DFT results

1. Fr3AlH6 (Fm-3m): r2SCAN meta-GGA cell volume V 825.6 Å³, number of formula units Z 4